DFT results

Compound  Space group  Functional  Result
Ti₅C₄N  Immm  GFN1-xTB (tight binding)  unit-cell volume (Z = 2) 193.9 Å³; volume per atom 9.695 Å³
CaPb4S5  Immm  r2SCAN+rVV10  unit cell volume 512.8 Å³; number of atoms in the cell 20; volume per atom 25.64 Å³
ordered In₀.₆Al₀.₄As  Cm  r2SCAN  volume of the conventional unit cell 520.9 Å³; number of atoms in the cell 20
SnPb₂SiO₈  Immm  HSE06  cell volume V 282.1 Å³; number of formula units Z 2; volume per atom 11.75 Å³
ScPb₂NbO₆  P4/mmm  MACE-MPA-0+D3(BJ) (machine-learned potential)  cell volume V 137.0 Å³; number of atoms in the cell 10
MgTh₂N₃  Immm  r2SCAN  volume of the conventional unit cell 182.0 Å³; number of formula units Z 2; volume per atom 15.17 Å³
MnIr₂O₅  Cc  r2SCAN+U  cell volume V (Z = 4) 340.5 Å³; volume per atom 10.64 Å³
BaMgAg  P4/nmm  WC  cell volume V (Z = 2) 181.0 Å³
VHf₂NbO₈  Cmm2  LDA  volume of the unit cell 272.0 Å³; number of atoms in the cell 24
Ti₄Si₅Ge₃  Cm  SG4  cell volume 348.5 Å³; number of formula units Z 2
GeO2  Ima2  LDA  unit cell volume 440.7 Å³; number of formula units Z 8
antifluorite dilithium telluride  Fm3̄m  PBE  unit cell volume (12 atoms) 276.9 Å³
Re₃Al  Cmcm  r2SCAN  cell volume (Z = 4) 234.7 Å³; volume per atom 14.67 Å³
Li₄CuNCl₂  Immm  r2SCAN+rVV10  volume of the conventional unit cell 245.2 Å³; number of formula units Z 2; volume per atom 15.32 Å³
Cs₂MgGeBr₆  P6₃mc  r2SCAN+rVV10  volume of the unit cell (Z = 2) 658.8 Å³
Gd₂Mg₁₅  R3̄m  PBE  volume of the conventional unit cell (hexagonal axes) 1235 Å³; number of atoms in the cell 51